DFT results

compound; space group; case; functional; remark; ΔE_f [eV atom⁻¹]; expt.
Ag2AlBSe4; I-4; -; r²SCAN; -; -0.42; -
Ba3Ru2P4 (barium ruthenium phosphide); C2/c; -; r²SCAN; -; -1.00; -
CdInPS; R3m; -; HSE; -; -0.53; -
PtSe2Br6; P-1; -; r2SCAN+rVV10; -; -0.22; -
Ba2SrCaSe3S; C2/m; C2/m order with 50% unlike pairs; N12; doubtful: it includes the strain energy of another functional's geometry; -1.86; -
KTa2RuTe3; Pm; -; vdW-DF3-opt2; -; -0.46; -
La2Ru2Sn2C (lanthanum ruthenium tin carbide); C2/m; -; r²SCAN; -; -0.60; -
Ta8V3Mo intermetallic; I4mm; -; r²SCAN; -; -0.01; -
Na2IrO3 (sodium iridium oxide); C2/m; -; HSE06, corrected for spin-orbit coupling; -; -1.25; -
MgYZn2Al; I-4m2; -; PET-OMat-S (machine-learned potential); -; -0.31; -
Mo5Cr4 intermetallic; I4/mmm; -; r²SCAN; -; 0.13; -
Mo3Mn3C (molybdenum manganese carbide); Fd-3m; -; r²SCAN; -; -0.05; -
Li2IrIn intermetallic; F-43m; -; r²SCAN; -; -0.32; -
RbHfAsSe; Pmmn; -; r²SCAN; -; -1.27; -
ZrTi2VN4; R3m; -; SOGGA; doubtful: it includes the strain energy of another functional's geometry; -1.71; -
SrCrPu2N4 (strontium chromium plutonium nitride); Cmcm; -; r²SCAN; -; -1.23; -
YSc2MgZn4 intermetallic; R-3m; -; r²SCAN; -; -0.32; -
Nb2Ni3Ir3 intermetallic; Pmmm; -; r²SCAN; -; -0.45; -
Ba3ScU2O9 (barium scandium uranium oxide); Cm; -; r2SCAN+U; -; -3.53; -
C16H22Br6F2As2Sn; P-1; -; vdW-DF2; -; -0.32; -
NdHg intermetallic; Pm-3m; -; r²SCAN; -; -0.57; -
Cs2RbAsCl6; Fm-3m; -; r2SCAN+rVV10; -; -1.76; -
Ni3Fe5AlCr3O15N; Cm; -; r²SCAN; -; -1.84; -
Cs3Na2Cl3IBr; I-4m2; -; GGA-PBEsol; -; -1.75; -
MgS (magnesium sulfide); I4cm; -; r²SCAN; -; -1.57; MgS (Fm-3m): formation enthalpy -347 kJ/mol (298 K)
Ba2IBr3; P-4m2; -; PET-OMat-S+D3(BJ) (machine-learned potential); -; -2.40; -
CdHgSSe; R3m; -; GGA-PBEsol; -; -0.39; -
Ta(NH3)3F5; P21/c; -; r2SCAN+rVV10; -; -1.52; -
B20 RuGe; P213; -; HSE06+D3; -; -0.55; -
Na2Ge2O5; C2/m; -; GGA-PBEsol; -; -1.66; -
TaNbPdPt intermetallic; P4mm; -; r²SCAN; -; -0.50; -
Zr3Mo2Co2Si2 (zirconium molybdenum cobalt silicide); Pnma; -; r²SCAN; -; -0.47; -